DFT results

| Formula | Symmetry | Method | Volume of the conventional unit cell [Å³] | Number of atoms in the cell | Volume per atom [Å³] |
|---|---|---|---|---|---|
| Ba2MgCd | P4/mmm | HSE | 162.8 | 4 | 40.69 |